First-principles data

BaMg2Ga2N4 (P4/m, tetragonal) / r²SCAN / unit cell volume (Z = 2) 240.5 Å³ / volume per atom 13.36 Å³